Calculations on orthorhombic Ti12AlSn3 (space group Pmmm, #47) with r2SCAN yield an electrons per atom (filled shells, Sn 5p) of 3.4 and a band centre from the Fermi level (filled shells, Sn 5p) of -3.07 eV.
Calculations on orthorhombic MgLaPdSi2 (space group F222, #22) with r2SCAN yield a density of states within about 0.4 eV of the Fermi level of 0.259 states/eV per atom.
With PET-OMat-S (machine-learned potential), we obtain for Tl4SiGeS10 (space group P1) a volume of 30.5 Å³ per atom.
With r2SCAN, we obtain for hexagonal DyCo(CN)6 (space group P6_3/mmc, #194) a formation energy of -0.14 eV per atom.
With r2SCAN, we obtain for rhombohedral Ba2LaMg9 (space group R-3m, #166) a states at the Fermi level of 0.81 per eV per atom.
With r2SCAN+rVV10, we obtain for monoclinic K2Ag2PaSe4 (space group C2/m, #12) a volume of 26.7 Å³ per atom.
Calculations on orthorhombic TiMnCo (space group Imma, #74) with r2SCAN yield a width of hyperbolic range of 0.00 eV and a mean interband ε2 from 800 to 2500 nm of 42.
Calculations on triclinic MgAl2VO6 (space group P1, #1) with r2SCAN+U yield a field gradient Vzz (Mg) of 1.24 ×10²¹ V/m², a field gradient's asymmetry (Mg) of 0.18, a quadrupole coupling size (Mg) of 5.98 MHz, a highest NQR line (Mg) of 1.78 MHz, a field gradient Vzz (V) of 7.52 ×10²¹ V/m² and a field gradient's asymmetry (V) of 0.09.
With r2SCAN, we obtain for Hf4C3N (space group R-3m) a shear modulus of 201 GPa and a Young's modulus of 476 GPa.
With PBEsol, we obtain for cubic KAg3HfSe4 (space group P-43m, #215) a bulk modulus of 35 GPa.
With r2SCAN+rVV10, we obtain for a gold (111) contact to single-layer molybdenum ditelluride a unrelaxed work of separation of 0.784 J/m², a spacing of 2.84 Å, a work function of the contact of 5.154 eV and a change of vacuum level on adding the sheet of -0.856 eV.
Calculations on monoclinic Bi2InTeSe3Cl (space group Cm, #8) with MS-PBEl yield a hole mass (harmonic mean over directions) of 0.407 m_e.